formula  space group  case  theory  remark  result
Zr<sub>2</sub>Ti<sub>4</sub>VN<sub>7</sub>  Imm2  -  DFT (r2SCAN)  -  DOS within ~0.4 eV of E<sub>F</sub> 0.473 states/eV per atom
HfTaW<sub>2</sub>Si<sub>2</sub>  Fmm2  Ti on the W site, 8.33% Ti  vdW-DF2  -  DOS within ~0.4 eV of E<sub>F</sub> 0.668 states/eV per atom
Cs<sub>5</sub>KAs<sub>2</sub>  P-6m2  -  DFT (PBEsol)  -  DOS within ~0.4 eV of E<sub>F</sub> 0.436 states/eV per atom
Zr2ScFe2Cu  I4mm  +3.6% biaxial strain in the (110) plane  WC  -  DOS within ~0.4 eV of E<sub>F</sub> 0.824 states/eV per atom
RuBi<sub>6</sub>O<sub>12</sub>  R-3  -  WC  -  DOS within ~0.4 eV of E<sub>F</sub> 0.248 states/eV per atom; spin polarization around the Fermi energy 33.31 %; largest local spin magnetic moment μ<sub>spin</sub> 1.110 μ_B
Ti<sub>8</sub>N<sub>3</sub>O  C2/m  Se on the N site (site 1 of 2), 1 in 9  vdW-DF3-opt2  -  DOS within ~0.4 eV of E<sub>F</sub> 0.714 states/eV per atom
InGa<sub>2</sub>N<sub>2</sub>As  Cm  -  WC  -  DOS within ~0.4 eV of E<sub>F</sub> 0.047 states/eV per atom
Ag<sub>2</sub>Al  P4/nmm  In on the Ag site (next to 12 Ag), 1 in 16  r2SCAN+SOC  doubtful  DOS within ~0.4 eV of E<sub>F</sub> 0.343 states/eV per atom
Y<sub>5</sub>S<sub>7</sub>  C2/m  neutral S-site vacancy (site 4 of 4), 36-atom cell  DFT (LDA)  -  DOS within ~0.4 eV of E<sub>F</sub> 0.241 states/eV per atom
TlCuO<sub>2</sub>  P6<sub>3</sub>/mmc  -  DFT (PBEsol)  -  DOS within ~0.4 eV of E<sub>F</sub> 0.718 states/eV per atom
DyAgAu<sub>4</sub>  I-4m2  -  hybrid DFT (HSE06)  -  DOS within ~0.4 eV of E<sub>F</sub> 0.693 states/eV per atom; spin polarization around the Fermi energy -44.96 %; largest local spin magnetic moment μ<sub>spin</sub> 4.421 μ_B
Y<sub>2</sub>Fe<sub>2</sub>CSi<sub>2</sub>  C2/m  neutral Y-site vacancy, 28-atom cell  DFT (PBEsol)  -  DOS within ~0.4 eV of E<sub>F</sub> 0.509 states/eV per atom
NbRu<sub>2</sub>Cu  P4/mmm  neutral Cu-on-Nb antisite defect, 32-atom cell  DFT (PBEsol)  -  DOS within ~0.4 eV of E<sub>F</sub> 1.005 states/eV per atom
Ta<sub>2</sub>NiAl<sub>3</sub>  P6<sub>3</sub>/mmc  at 5 GPa  r2SCAN+rVV10  -  DOS within ~0.4 eV of E<sub>F</sub> 0.396 states/eV per atom
AgZn2MnS4  I-42m  Br substituting for S, 1 in 16  DFT (PBEsol)  -  DOS within ~0.4 eV of E<sub>F</sub> 0.256 states/eV per atom; spin polarization around the Fermi energy 99.37 %; cell spin magnetic moment 17 μ_B; largest local spin magnetic moment μ<sub>spin</sub> 3.861 μ_B
Ta<sub>4</sub>FeCo  I422  neutral Ta-on-Fe antisite defect, 24-atom cell  hybrid DFT (HSE06)  -  DOS within ~0.4 eV of E<sub>F</sub> 0.641 states/eV per atom